First-principles data

At the r²SCAN level, Mo₅Sb₄ (space group I4/m, #87) shows an elastic constant C11 of 183 GPa, an elastic constant C12 of 117 GPa, an elastic constant C13 of 76.4 GPa, an elastic constant C33 of 179 GPa, an elastic constant C44 of 77.9 GPa and an elastic constant C66 of 88.8 GPa.